Calculated properties

[PET-OMat-S (machine-learned potential)] 2H-CuInO2 [P63/mmc]: cell volume V (Z = 2) = 113.9 Å³
[PET-MAD-S 1.6 (machine-learned potential)] tetragonal AuAlSnSe4 [I-4]: cell volume V (Z = 2) = 374.6 Å³
[r²SCAN] monoclinic AgZnGaSe3 [Cm]: cell volume V = 290.1 Å³, number of atoms in the cell = 12
[r2SCAN+rVV10] tetragonal La5NS4 [I4/mmm]: cell volume V = 480.7 Å³, number of atoms in the cell = 20
[r2SCAN+rVV10] orthorhombic FeGe4O4 [Ibam] (remark: doubtful: two programs disagree under rev-vdW-DF2): cell volume V = 555.0 Å³, number of formula units Z = 4
[r²SCAN] tetragonal W19MoSi4 [P4mm]: cell volume V (24 atoms) = 366.5 Å³, volume per atom = 15.27 Å³
[r²SCAN] GeSi3 [P-4m2]: cell volume V = 83.27 Å³, number of atoms in the cell = 4
[r²SCAN] orthorhombic Ga3AlSbP2N [Pmm2]: cell volume V (Z = 1) = 152.4 Å³, volume per atom = 19.04 Å³
[AM05] HgP2 [Pna21]: cell volume V = 273.1 Å³, number of atoms in the cell = 12
[r²SCAN] orthorhombic WIr2Co [Ama2] (remark: doubtful): cell volume V = 218.9 Å³, number of atoms in the cell = 16
[r2SCAN+rVV10] orthorhombic IrSF [Pmn21]: cell volume V (Z = 2) = 87.84 Å³, volume per atom = 14.64 Å³
[LDA] hexagonal CaMgPH [P63mc]: cell volume V = 140.7 Å³, number of formula units Z = 2
[GGA-PBEsol] monoclinic Li2WOF5 [Cm]: cell volume V (18 atoms) = 191.9 Å³
[r2SCAN+U+rVV10] triclinic Fe9(OH)27·5H2O [P1]: cell volume V (78 atoms) = 650.5 Å³
[MACE-MPA-0 (machine-learned potential)] orthorhombic Mg2CuO3 [Immm]: cell volume V (12 atoms) = 123.6 Å³, volume per atom = 10.30 Å³
[r²SCAN] triclinic Cs2CuBeF6 [P-1]: cell volume V (Z = 2) = 350.2 Å³
[r²SCAN] NbVCo3 [P-1]: cell volume V = 125.6 Å³, number of atoms in the cell = 10
[GGA-PBEsol] RhInSn [Ima2]: cell volume V = 232.3 Å³, number of atoms in the cell = 12
[r2SCAN+rVV10] MgPbO3 [R3c]: cell volume V (hexagonal axes) = 358.0 Å³, number of atoms in the cell = 30
[r²SCAN] tetragonal Ti4RuAu [P4/mmm]: cell volume V = 96.68 Å³, number of formula units Z = 1
[HSE] monoclinic Ca4Ga4Al2O12(O2) [Cm]: cell volume V = 733.9 Å³, number of formula units Z = 2
[r2SCAN+rVV10] triclinic K2PuCl6 [P-1]: cell volume V = 262.7 Å³, number of atoms in the cell = 9
[GGA-PBEsol] cubic BaSr3Te4 [Pm-3m]: cell volume V = 302.0 Å³, number of formula units Z = 1, volume per atom = 37.75 Å³
[PET-OMat-S (machine-learned potential)] trigonal Ti2Nb3VN6 [P3m1]: cell volume V = 122.1 Å³, number of formula units Z = 1
[LDA] rhombohedral RbIrS2 [R3m]: cell volume V (hexagonal axes, 12 atoms) = 241.2 Å³
[LDA] In2SiSTe2 [P3m1] (remark: doubtful: it relaxed to a cell whose proportions differ from the given one's by over 8%): cell volume V (Z = 1) = 146.6 Å³
[PET-OMAD-S (machine-learned potential)] orthorhombic NbHf2TaSi4 [Pmmm]: cell volume V (8 atoms) = 130.5 Å³, volume per atom = 16.31 Å³
[r2SCAN+U] monoclinic trititanium pentaoxide (Ti3O5) [P2/c]: cell volume V (Z = 4) = 349.4 Å³, volume per atom = 10.92 Å³
[HSEsol] tetragonal BaLa2Hg3 [P4/mmm]: cell volume V = 184.2 Å³, number of formula units Z = 1
[r²SCAN] hexagonal TiCuGe [P-62m]: cell volume V = 130.4 Å³, number of formula units Z = 3
[r²SCAN] rhombohedral CsYBe2F8 [R32]: cell volume V (hexagonal axes, 36 atoms) = 580.3 Å³
[r²SCAN] orthorhombic K5GeAs3 [Pnma]: cell volume V (Z = 4) = 1195 Å³